crystal & symmetry & functional & remark & result \\
\hline
Co8H & P-3m1 & DFT-r2SCAN & - & unit-cell volume 176.6 Å³; number of atoms in the cell 18 \\
Zr$_8$Sb & I4/mmm & DFT-r2SCAN & - & unit-cell volume 411.1 Å³; number of formula units Z 2 \\
potassium zinc phosphide (KZn4P3) & R-3m & DFT-r2SCAN & - & unit-cell volume (hexagonal axes, 24 atoms) 478.1 Å³; volume per atom 19.92 Å³ \\
YbPt3 & Pm-3m & DFT-r2SCAN & - & unit-cell volume 67.40 Å³; number of atoms in the cell 4 \\
Hf$_3$TiN$_4$Br$_4$ & Pm & rVV10 & - & unit-cell volume (12 atoms) 219.8 Å³; volume per atom 18.32 Å³ \\
NiPd3Te4Se4 & P3m1 & r²SCAN+rVV10 & - & unit-cell volume (Z = 1) 257.6 Å³ \\
Cd$_3$HgZn$_2$Se$_6$ & Cm & PET-OMAD-S (machine-learned potential) & - & unit-cell volume (Z = 2) 630.5 Å³ \\
Ca$_2$CoPtN$_2$ & Pmmm & DFT-r2SCAN & - & unit-cell volume (6 atoms) 93.37 Å³ \\
Cu5CoPd3Pt & Pmm2 & DFT-HSE06 & - & unit-cell volume (10 atoms) 133.4 Å³ \\
palladium & - & DFT-PBEsol & - & unit-cell volume (4 atoms) 58.19 Å³ \\
BaSrGe$_4$As$_4$ & P2/m & r²SCAN+rVV10+SOC & - & unit-cell volume 244.5 Å³; number of atoms in the cell 10; volume per atom 24.45 Å³ \\
InGa$_3$Se$_4$ & Cm & PET-OMat-S+D3(BJ) (machine-learned potential) & - & unit-cell volume 411.1 Å³; number of atoms in the cell 16 \\
Mg2Cd3Se3Te2 & R3m & DFT-PBEsol & - & unit-cell volume (hexagonal axes, 30 atoms) 895.3 Å³ \\
Y$_3$AlN$_4$ & R$\bar{3}$m & DFT-PBE & - & unit-cell volume (hexagonal axes) 316.9 Å³; number of atoms in the cell 24; volume per atom 13.20 Å³ \\
ScPd$_5$H$_3$ & Amm2 & DFT-PBEsol & - & unit-cell volume 196.2 Å³; number of formula units Z 2 \\
CaCdBi & I4/mmm & HSE12+SOC & - & unit-cell volume (Z = 4) 344.1 Å³; volume per atom 28.68 Å³ \\
tetragonal silicon(IV) sulfide & I$\bar{4}$2d & PET-OMAD-S (machine-learned potential) & - & unit-cell volume 261.1 Å³; number of atoms in the cell 12; volume per atom 21.76 Å³ \\
TiCrSe$_2$ & P$\bar{3}$1m & DFT (LDA) & doubtful & unit-cell volume (Z = 3) 185.8 Å³ \\
Pd$_2$InTe & P$\bar{6}$m2 & MACE-MPA-0 (machine-learned potential) & - & unit-cell volume (4 atoms) 85.55 Å³ \\
HgMg$_3$Te$_4$ & Amm2 & DFT-HSE06 & - & unit-cell volume 546.2 Å³; number of atoms in the cell 16 \\
L21 ZrPd$_2$In & - & DFT-HSE06 & - & unit-cell volume 284.5 Å³; number of atoms in the cell 16 \\
B2 ZrRu & Pm$\bar{3}$m & DFT-PBEsol & - & unit-cell volume 33.78 Å³; number of formula units Z 1 \\
SrCaTe2 & P4/mmm & revPBE+D3(BJ) & - & unit-cell volume 132.7 Å³; number of atoms in the cell 4; volume per atom 33.18 Å³ \\
Mg$_2$TaPd$_8$ & C2/m & DFT-r2SCAN & - & unit-cell volume 337.5 Å³; number of atoms in the cell 22; volume per atom 15.34 Å³ \\
SiGe5P8 & Pm & DFT (LDA) & - & unit-cell volume (14 atoms) 308.5 Å³ \\
Ga$_3$Te & Fm$\bar{3}$m & PW91 & - & unit-cell volume 373.8 Å³; number of formula units Z 4 \\
L10 MnPd & P4/mmm & SevenNet-l3i5 (machine-learned potential) & doubtful: it relaxed to a cell whose proportions differ from the given one's by over 8% & unit-cell volume 30.56 Å³; number of formula units Z 1; volume per atom 15.28 Å³ \\
BeHg$_3$Te$_4$ & I$\bar{4}$2m & MS-PBEl & - & unit-cell volume 504.0 Å³; number of formula units Z 2; volume per atom 31.50 Å³ \\
trilithium bismuthide & Immm & PET-OMAD-S+D3(BJ) (machine-learned potential) & - & unit-cell volume (8 atoms) 134.3 Å³ \\
1T-tin(IV) selenide & - & DFT (LDA) & - & unit-cell volume 74.71 Å³; number of atoms in the cell 3 \\
Sc$_3$PtGa$_5$ & P$\bar{6}$2m & PET-OMat-S (machine-learned potential) & - & unit-cell volume 160.8 Å³; number of atoms in the cell 9 \\
Hg4SSeTe2 & I-42m & vdW-DF3-opt1 & - & unit-cell volume 501.3 Å³; number of formula units Z 2 \\